Simulation summary

Bi$_3$Sb$_2$S$_2$ in R-3m, #166 / r2SCAN+rVV10 / mass density 7.59 g cm⁻³ / formation energy ΔE$_{cp}$ relative to the most competing phases 210 meV/atom / cohesive energy per atom 2.78 eV per atom / Fermi-level density of states 0.51 per eV per atom